Calculated properties

NiAs-type magnesium telluride by r²SCAN+rVV10 with HSE06 band edges => p-type pinning level above the valence band edge -0.37 eV, n-type pinning energy below the conduction band minimum -0.55 eV
triclinic niobium trisulphide by r²SCAN+rVV10 with HSE06 band edges => p-type pinning level above the valence band edge 0.04 eV, n-type pinning energy below the conduction band minimum -0.28 eV
LaYTe3 (Cmcm) by r²SCAN+rVV10 with HSE06 band edges => p-type pinning level above the valence band edge -0.69 eV, n-type pinning energy below the conduction band minimum -1.05 eV
perchloronaphthalene (P21/c) by r²SCAN+rVV10 with HSE06 band edges => p-type pinning level above the valence band edge -1.21 eV, n-type pinning energy below the conduction band minimum -0.05 eV
orthorhombic dicalcium silicide by r²SCAN with HSE06 band edges => p-type pinning level above the valence band edge -0.33 eV, n-type pinning energy below the conduction band minimum -0.64 eV